DFT results

silicon disulfide (SiS2) [No. 122], at 6 GPa
functional: r²SCAN
m_e*: 0.40 m0

KNbWO6 [No. 46]
functional: r²SCAN
m_e*: 4.70 m0

Rb4GeSiS6 [No. 8]
functional: r²SCAN+rVV10
m_e*: 1.30 m0

NiSnF6 [No. 148]
functional: r²SCAN+U
m_e*: 0.61 m0

SrZnPtO4 [P2/m]
functional: HSE06
m_e*: 1.05 m0

Sr2CdO3 [No. 44]
functional: PBEsol
m_e*: 0.31 m0

Al5P2Sb3 [I-4m2]
functional: optB86b-vdW
m_e*: 0.20 m0

CoBa2I6 [C2/m]
functional: r²SCAN
remark: doubtful
m_e*: 5.03 m0

C32H36N2 [P-1]
functional: r²SCAN+rVV10
m_e*: 2.30 m0

CsGeIBr2 [No. 123]
functional: r²SCAN+rVV10
m_e*: 0.11 m0

NaLaSe4 [No. 125]
functional: r²SCAN+rVV10
m_e*: 0.54 m0

KBa2LaF8 [I-4m2]
functional: r²SCAN
m_e*: 23.00 m0